DFT results

Calculations on Cs$_2$SrO$_4$ (space group I$\bar{4}$2d) with DFT (r2SCAN) yield a volume of the unit cell (28 atoms) of 573.4 Å³ and a volume per atom of 20.48 Å³. With DFT-PBE, we obtain for NiAl (space group R$\bar{3}$m) a unit cell volume (hexagonal axes, 6 atoms) of 75.62 Å³.